DFT results

| Compound | Symmetry | Method | Result |
|---|---|---|---|
| NiCu | Pmma | r2SCAN meta-GGA | quadrupole coupling size (Cu) 3.03 MHz; highest NQR line (Cu) 1.52 MHz |
| AgPtPdSc | No. 47 | r2SCAN meta-GGA | quadrupole coupling size (Pd) 119 MHz; highest NQR line (Pd) 33.5 MHz; field gradient Vzz (Ag) -6.12 ×10²¹ V/m²; field gradient's asymmetry (Ag) 0.55 |
| HfZrAuN | Cmcm | r2SCAN meta-GGA | quadrupole coupling size (Zr) 7.18 MHz; highest NQR line (Zr) 2.03 MHz; field gradient Vzz (N) -0.51 ×10²¹ V/m²; quadrupole coupling size (N) 0.255 MHz; highest NQR line (N) 0.197 MHz |
| Cr2NiPt5 | Pbam | r2SCAN meta-GGA | quadrupole coupling size (Ni) 10.9 MHz; highest NQR line (Ni) 5.46 MHz |
| Cs2KLuSb2 | Ibam | r2SCAN+rVV10 | quadrupole coupling size (K) 4.04 MHz; highest NQR line (K) 2.06 MHz; field gradient Vzz (Lu) -9.61 ×10²¹ V/m²; field gradient's asymmetry (Lu) 0.01; quadrupole coupling size (Lu) 811 MHz; highest NQR line (Lu) 174 MHz |
| In2CaTe4 | No. 97 | r2SCAN+rVV10 | quadrupole coupling size (In) 35.2 MHz; highest NQR line (In) 5.82 MHz; field gradient Vzz (Te) -33.9 ×10²¹ V/m²; field gradient's asymmetry (Te) 0.21 |
| Zn2CaBa | No. 38 | r2SCAN meta-GGA | quadrupole coupling size (Ca) 1.59 MHz; highest NQR line (Ca) 0.323 MHz |
| MgBi2F12 | No. 2 | r2SCAN+rVV10 | quadrupole coupling size (Mg) 1.64 MHz; highest NQR line (Mg) 0.468 MHz |